Calculated properties

* monoclinic Mg6SbAs3 (space group Cm): PET-MAD-S 1.6 (machine-learned potential) volume of the conventional unit cell 451.9 Å³, number of formula units Z 2
* Rb2CdO2 (space group Ibam): HSE06 cell volume V 430.2 Å³, number of formula units Z 4
* cubic Sn3InN (space group Pm-3m): r2SCAN+rVV10 volume of the unit cell 109.5 Å³, number of atoms in the cell 5, volume per atom 21.90 Å³
* HfZr3O (space group Pm-3m): r2SCAN unit cell volume 93.20 Å³, number of formula units Z 1
* monoclinic NaV6CuO12 (space group P2): PBE+U unit cell volume (Z = 1) 263.8 Å³, volume per atom 13.19 Å³
* tetragonal Fe2SSe (space group P4mm): rev-vdW-DF2 unit cell volume (4 atoms) 67.91 Å³
* cubic PdSi (space group P2_13): MACE-MPA-0 (machine-learned potential) cell volume 113.2 Å³, number of formula units Z 4
* monoclinic NaLiTiN2 (space group C2/m): r2SCAN cell volume 253.6 Å³, number of formula units Z 4
* trigonal In2Al4NAs5 (space group P3m1): PBEsol unit-cell volume 267.9 Å³, number of formula units Z 1
* cubic KMnH3 (space group Pm-3m): LDA volume of the unit cell (5 atoms) 51.16 Å³
* fcc Ni: PBE cell volume V (4 atoms) 44.21 Å³
* D03 Ta3W (space group Fm-3m): LDA volume of the unit cell 264.6 Å³, number of formula units Z 4, volume per atom 16.54 Å³
* MnPt3Ni2 (space group P2/m): PBEsol unit cell volume 157.7 Å³, number of formula units Z 2
* cubic TiOsCoGa (space group F-43m): SevenNet-0 (machine-learned potential) cell volume (16 atoms) 219.2 Å³
* orthorhombic MgRhIr2 (space group Imm2): r2SCAN unit cell volume 114.2 Å³, number of atoms in the cell 8, volume per atom 14.28 Å³
* hexagonal MnPtGa: B3LYP unit cell volume (Z = 2) 96.96 Å³